First-principles data

Compound, Symmetry, System, Functional, Result, expt.
(100)-oriented cubic LiCu2 surface, Fd-3m, -, r²SCAN, work function 3.9 eV, -
monoclinic NH4Fe(HCO2)Cl2, C2/c, -, r2SCAN+U+rVV10, electron density of states mass 6.5 m_e; effective density of conduction states at 300 K 4.2e+20 per cm³; distance to the next conduction band of its spin 0.07 eV; distance to the conduction bottom of the other spin 0.70 eV; hole mass 31 m_e; hole density of states mass 19 m_e, -
monoclinic InSbS4, P2/m, -, HSE, calculated band gap 1.2 eV, -
CsCl-type ThTe, -, -, r2SCAN+rVV10, absorption of a small sphere in water (400 to 700 nm) 17 μm²/μm³; absorption of a small sphere in water (700 to 1350 nm) 8.0 μm²/μm³, -
Ge(SeO3)2, Pa-3, O vacancy, r2SCAN with HSE06 band edges, zero phonon line (electron capture at charge +1) 2.59 eV; relaxation energy (electron capture at charge +1) 1.08 eV; mean phonon energy (electron capture at charge +1) 60 meV; classical barrier to nonradiative capture (electron capture at charge +1) 0.53 eV; emission peak if radiative (electron capture at charge +1) 1.51 eV; emission width at 300 K (electron capture at charge +1) 0.66 eV, -
SrZrO2S, P4mm, -, GGA-PBEsol, elastic constant C13 74.27 GPa; elastic constant C33 88.90 GPa; elastic constant C44 30.21 GPa; Poisson's ratio (Hill average) 0.312; longitudinal speed of sound in a polycrystal 5.736 km/s; transverse speed of sound in a polycrystal 2.997 km/s, -
WMn2B4, Immm, -, r²SCAN, plasma frequency 4.60 eV; rms Fermi velocity 4.83 ×10⁵ m/s; resistivity times mean free path 11.9 ×10⁻¹⁶ Ω m²; lowest plasma frequency 4.21 eV; highest plasma frequency 4.83 eV; resistivity times mean free path along best axis 10.5 ×10⁻¹⁶ Ω m², -
Ca4BiAs2, I-42d, -, r2SCAN+rVV10, bulk modulus 45 GPa, -
V2O5(001)/rhombohedral MoS2(0001), -, -, r2SCAN+rVV10 with HSE06 band edges, valence offset (film less substrate) -2.32 eV; conduction offset (film less substrate) -0.899 eV, -
α-W(111) on top of Sb(0001), -, -, r2SCAN+rVV10, work of separation 2.76 J/m²; shortest distance across 2.75 Å; contact potential 0.05 eV, -
MnTi5N6, C2/m, -, r²SCAN, bulk modulus 272 GPa, -
La3SnO6, R-3, -, r²SCAN, electron effective mass 4.40 m_e, -
orthorhombic SrSnSe3, Pnma, -, r2SCAN with spin–orbit coupling, valence spin splitting 0.00 meV; valence spin splitting coefficient α 0.00 eV Å; conduction spin splitting 0.00 meV; conduction spin splitting coefficient α 0.00 eV Å, -
cubic TaFeCoZn, F-43m, -, r²SCAN, bulk modulus 168 GPa, -
Heusler Co2MnGa, Fm-3m, -, r2SCAN+SOC, "density of states within about 0.2 eV of the Fermi level 0.679 states/eV per atom; largest spin moment on one atom 3.031 μB; largest orbital moment on one atom, in size 0.012 μB", "ordered moment 3 μB (L21, for Mn)"
tetragonal MnCo4Ge6, I-42m, -, DFT-LDA, magnetic moment 0.4 μB/atom, -